cubic TiC, uniaxial strain ε = +0.5% along [110]
functional: PBEsol+DMFT
Sommerfeld constant: 0.686 mJ/(mol K²)
measured: unstrained TiC (B1 (NaCl type), Fm-3m): Sommerfeld coefficient = 0.51 mJ/(mol K²)

CaZrRuO6 [P-31c, trigonal]
functional: r2SCAN
molar heat capacity at constant volume at 50 K: 29.7 J/(mol K)
molar heat capacity at constant volume at 100 K: 73.8 J/(mol K)
molar heat capacity at constant volume at 200 K: 140.4 J/(mol K)
molar heat capacity at constant volume at 298 K: 175.5 J/(mol K)
molar heat capacity at constant volume at 600 K: 209.7 J/(mol K)
molar heat capacity at constant volume at 1000 K: 218.7 J/(mol K)

SnGe2SiO8 [C2/m]
functional: PBEsol
lowest zone-center optical phonon frequency (negative if imaginary): 155.3 1/cm
mean clamped-ion dielectric constant: 4.229
direction-averaged CLTE at 300 K: 5.390 ×10⁻⁶ K⁻¹
Grüneisen coefficient at a temperature of 300 K: 1.215
heat capacity at constant pressure (300 K): 206.3 J/(mol K)
entropy S at T = 298.15 K: 166.4 J/(mol K)

wurtz-kesterite Li2ZnSnS4
functional: r2SCAN
phonon entropy Sph(50 K): 23.2 J/(mol K)
phonon entropy Sph(100 K): 68.0 J/(mol K)
phonon entropy Sph(200 K): 152.8 J/(mol K)
phonon entropy Sph(298 K): 218.4 J/(mol K)
phonon entropy Sph(600 K): 348.8 J/(mol K)
phonon entropy Sph(1000 K): 448.8 J/(mol K)

cubic SnWO4
functional: r2SCAN
molar heat capacity at constant volume at 50 K: 37.8 J/(mol K)
molar heat capacity at constant volume at 100 K: 69.6 J/(mol K)
molar heat capacity at constant volume at 200 K: 100.8 J/(mol K)
molar heat capacity at constant volume at 298 K: 116.4 J/(mol K)
molar heat capacity at constant volume at 600 K: 137.4 J/(mol K)
molar heat capacity at constant volume at 1000 K: 144.6 J/(mol K)

MgZnO2 [Pmc21]
functional: r2SCAN
phonon entropy Sph(50 K): 4.0 J/(mol K)
phonon entropy Sph(100 K): 16.8 J/(mol K)
phonon entropy Sph(200 K): 46.4 J/(mol K)
phonon entropy Sph(298 K): 73.2 J/(mol K)
phonon entropy Sph(600 K): 133.2 J/(mol K)
phonon entropy Sph(1000 K): 182.0 J/(mol K)

VMn2As [Fm-3m, cubic], (110)-oriented surface, thickness t = 12.0 Å
functional: PBEsol+DMFT
Sommerfeld constant: 16.836 mJ/(mol K²)

YScMgCo [P4mm]
functional: r2SCAN
energy above the hull (EAH): 31 meV atom⁻¹
energy of cohesion: 3.82 eV atom⁻¹
electronic density of states at the Fermi level N(EF): 0.31 per eV per atom
bare electronic specific heat coefficient γ: 2.92 mJ/(mol K²)
mass per unit volume: 4.14 g/cm³

Fe3GaAl2 [P4/mmm], -3.6% biaxial strain in the (001) plane, other dimensions held
functional: PBEsol+DMFT
Sommerfeld constant: 30.078 mJ/(mol K²)

V5Te4 [I4/m, tetragonal], +0.75% shear deformation between [001] and [110]
functional: PBEsol+DMFT
Sommerfeld constant: 32.553 mJ/(mol K²)

AgSe2 [Pa-3, cubic]
functional: r2SCAN
energy above the hull (EAH): 0.0 meV atom⁻¹
energy of cohesion: 2.73 eV atom⁻¹
electronic density of states at the Fermi level N(EF): 0.50 per eV per atom
bare electronic specific heat coefficient γ: 3.51 mJ/(mol K²)
mass per unit volume: 6.37 g/cm³

Ba2ZnIn3 [Cm, monoclinic]
functional: r2SCAN
energy above the hull (EAH): 16 meV atom⁻¹
energy of cohesion: 2.67 eV atom⁻¹
electronic density of states at the Fermi level N(EF): 0.43 per eV per atom
bare electronic specific heat coefficient γ: 6.06 mJ/(mol K²)
mass per unit volume: 6.11 g/cm³